Simulation summary

Sc5K4S10 (space group C2/m)
functional: DFT (r2SCAN)
S-p fraction of N(EF): 93 %